DFT results

According to r2SCAN, the (100) surface of pre-perovskite PbTiO3 (space group I4/m) (ending in Pb (out of PbO) over O, O, O (out of PbO) and PbTi) has an outer atoms move out from slab middle (Pb) of -0.18 Å. According to r2SCAN, a (001)-oriented La3FeO7 surface (space group Cmcm) (outermost layer a half layer of LaFe, subsurface 2 O) has an outer atoms move out from slab middle (Fe) of -1.74 Å and an outer atoms move out from slab middle (La) of -0.96 Å. At the r2SCAN level, a (100)-oriented Sc4GeTe3 surface (space group I4/mmm) (outermost layer Sc4GeTe3, subsurface Sc4GeTe3) shows an outer atoms move out from slab middle (Ge) of -0.07 Å and an outer atoms move out from slab middle (Te) of 0.27 Å. According to r2SCAN, a (001)-oriented silver metagermanate surface (space group P212121) (outermost layer Ag, subsurface O) has an outer atoms move out from slab middle (Ag) of -0.78 Å. At the r2SCAN level, a (10-10)-oriented hexagonal BaVSe3 surface (outermost layer BaSe, subsurface 2 Se) shows an outer atoms move out from slab middle (Se) of 0.02 Å and an outer atoms move out from slab middle (Ba) of -0.38 Å. At the r²SCAN+U level, a (001)-oriented α-manganese(II) sulfate surface (outermost layer a half layer of Mn, subsurface O) shows an outer atoms move out from slab middle (Mn) of -0.44 Å. According to r2SCAN, a (0001)-oriented Sc5Sn3 surface (space group P63/mcm) (outermost layer a half layer of Sc, subsurface Sc3Sn3) has an outer atoms move out from slab middle (Sc) of -0.13 Å. At the r²SCAN+rVV10 level, a (10-12)-oriented SrAg2Te2 surface (space group P-3m1) (outermost layer Te, subsurface Ag) shows an outer atoms move out from slab middle (Te) of 0.16 Å.